DFT results

crystal	method	S$_{vib}$ (298 K, PBEsol) [J/(mol K)]	lowest phonon frequency at cell-doubling q-points (PBEsol, negative if imaginary) [cm-1]	PBEsol maximum zone-center phonon frequency without the nonanalytic term [cm-1]	average phonon frequency (PBEsol) [cm-1]	PBEsol zero-point energy [meV/atom]	upper bound over lower bound of the lowest phononic bandgap from DFT-PBEsol (taken as 1 without a gap)
half-Heusler HoAuPb	PBEsol, harmonic	138.0	50	126	96	17.9	1